Simulation summary

Sc2AlC [P63/mmc] by r2SCAN => volume of the conventional unit cell (8 atoms) 141.0 Å³, volume per atom 17.63 Å³